Computed values

At the r2SCAN level, Ir₃Ge₄ (space group C2/m, #12) shows a magnetic moment of 0.00 μB/formula unit.

At the r2SCAN level, V3MoO6 (space group R3) shows a net moment per formula unit of 0.00 μB.

According to r2SCAN, Ca₂PdTl (space group Fm3̄m, #225) has a net magnetic moment of 0.00 μB/formula unit.

At the r2SCAN level, InSiTe₃ (space group P3̄1m, #162) shows a total spin moment of 0.00 μB per formula unit.